First-principles data

Ti3WRu4 (Pmmm) | r²SCAN+SOC | unit cell volume (8 atoms): 116.2 Å³ | volume per atom: 14.52 Å³
Tl3LaSb2Te6 (C2/m) | r²SCAN+rVV10 | volume of the conventional unit cell: 834.7 Å³ | number of atoms in the cell: 24
PtSeS (P2/m) | HSE06+D3 | cell volume (12 atoms): 246.4 Å³
RhOCl2 (Immm) | r²SCAN+rVV10 | volume of the conventional unit cell: 143.5 Å³ | number of formula units Z: 2
Hf2AlSi2 (Immm) | r²SCAN+SOC | volume of the conventional unit cell (10 atoms): 165.6 Å³
Sr3GeN3 (R-3) | optB88-vdW | conventional cell volume (hexagonal axes, Z = 6): 806.7 Å³
Ca3Mg2Al (P4/mmm) | DFT-r2SCAN | unit cell volume: 175.3 Å³ | number of atoms in the cell: 6
Ru5Ni (P-6m2) | DFT-PBEsol | unit-cell volume (6 atoms): 77.61 Å³
Cu2CdSiO4 (P-3m1) | MACE-MPA-0 (machine-learned potential) | unit cell volume (Z = 1): 96.90 Å³
KRhO2 (R-3m) | DFT-PBEsol | unit cell volume (hexagonal axes): 148.1 Å³ | number of atoms in the cell: 12
NiGaGe (F-43m) | DFT-r2SCAN | volume of the unit cell: 177.8 Å³ | number of formula units Z: 4
Pb2O(SeO4) (C2/m) | DFT-r2SCAN | unit cell volume (32 atoms): 532.5 Å³
HoIr (Pm-3m) | RPBE | cell volume V: 40.60 Å³ | number of formula units Z: 1
Al5Sb3Te2 (P3m1) | r²SCAN+rVV10 | unit cell volume (Z = 1): 300.4 Å³ | volume per atom: 30.04 Å³
AsP (R3m) | r²SCAN+rVV10 | unit-cell volume (hexagonal axes, Z = 3): 114.4 Å³
Ru3Te2 (R32) | DFT-r2SCAN | unit cell volume (hexagonal axes, Z = 3): 294.2 Å³ | volume per atom: 19.61 Å³
Ag2CoSn (P63/mmc) | DFT-HSE06 (remark: doubtful) | unit cell volume (Z = 2): 148.4 Å³
Be5Hf (P6/mmm) | DFT-r2SCAN | conventional cell volume: 60.74 Å³ | number of atoms in the cell: 6
YPdSn (Pnma) | DFT-r2SCAN | volume of the unit cell: 264.7 Å³ | number of atoms in the cell: 12
KN3 (R-3m) | PET-OMAD-S (machine-learned potential) | unit-cell volume (hexagonal axes): 243.2 Å³ | number of formula units Z: 3
TiCr3Ge2C2 (P3m1) | DFT-PBEsol | cell volume (Z = 1): 90.64 Å³
Os3Ga (P63/mmc) | PET-OMat-S (machine-learned potential) | cell volume (8 atoms): 116.0 Å³ | volume per atom: 14.50 Å³
ordered Hf0.25Zr0.25Ti0.5O2 (Pm) | DFT-PBEsol | conventional cell volume (12 atoms): 127.4 Å³
ZnFeP2O7 (P-1) | r²SCAN+U | cell volume (22 atoms): 244.0 Å³
MgMn3S4 (P-4m2) | DFT (LDA) | unit cell volume (Z = 1): 156.8 Å³
Nb3Mo3Al2 (R32) | PET-OMAD-S (machine-learned potential) | cell volume (hexagonal axes): 381.3 Å³ | number of atoms in the cell: 24 | volume per atom: 15.89 Å³
MgSc2Rh (P4/mmm) | SCAN | volume of the conventional unit cell (Z = 1): 79.16 Å³
CdGa7 (Fm-3m) | DFT-HSE06 | unit cell volume (32 atoms): 612.3 Å³ | volume per atom: 19.13 Å³
ordered Mg0.2Cd0.4Hg0.4Te (Imm2) | PET-OMAD-S (machine-learned potential) | conventional cell volume: 684.4 Å³ | number of atoms in the cell: 20
LaAg (Pm-3m) | RPBE | cell volume (Z = 1): 58.15 Å³
Heusler HfPd2Sn | MACE-MPA-0 (machine-learned potential) | volume of the conventional unit cell (Z = 4): 287.7 Å³
CaZrGeO5 (P-1) | DFT-PBE | conventional cell volume: 219.0 Å³ | number of atoms in the cell: 16